Computed values

| formula | symmetry | functional | remark | total spin moment [μB/formula unit] |
|---|---|---|---|---|
| Ba2Mn3(SeO3)6 | P21/c | r2SCAN+U | - | 0.00 |
| SrLiMnAs2 | I-4m2 | GGA-PBEsol | another spin order may be lower | 3.76 |
| Au3BS3 | P-3m1 | r2SCAN+rVV10 | - | 0.00 |
| BaSr7Mn2Ti6O24 | Amm2 | r2SCAN+U | - | 0.00 |
| Cd7BeIn16Br32 | C2/m | HSEsol | - | 0.00 |
| Rh2Cu3 | R-3m | optB88-vdW | other calculations of this phase find no net moment | 1.65 |
| AlWO4 | C2/m | r2SCAN+rVV10 | - | 0.00 |
| Fe4Be21B3 | R-3m | r²SCAN | the magnetic order is undecided | 3.50 |
| TaRuTe4 | Pmn21 | r²SCAN | - | 0.00 |
| Al6O8(O2) | P-1 | r²SCAN | - | 0.00 |
| IrOF4 | I4/m | r2SCAN+D4 | - | 0.00 |
| VTc | Fd-3m | r²SCAN | - | 0.00 |
| CdBe2Se3 | Fdd2 | r²SCAN | - | 0.00 |
| KNiPt4Si3 | Cmcm | r²SCAN | - | 0.00 |
| NaLi3SiO4 | P1 | r²SCAN | - | 0.00 |
| Co3NiSiGe | P3m1 | DFT-LDA | - | 0.40 |
| MnNi4Ge6 | I-42m | HSE | another spin order may be lower | 4.59 |
| TaReS2Se2 | P3m1 | PBE+D3(BJ) | - | 0.4 |
| 1T-CoTe2 | - | r²SCAN | - | 0.00 |
| Ge3Se5F2 | P21 | optB86b-vdW | - | 0.00 |
| Tl3Se4 | Fd-3m | r²SCAN | - | 0.00 |
| NaNi2ScO6 | C2/m | r2SCAN+U+rVV10 | - | 0.00 |
| LaNbSi3 | P63/mmc | r²SCAN | - | 0.00 |
| Fe3PtNi4 | Cmmm | r²SCAN | another spin order may be lower | 12.30 |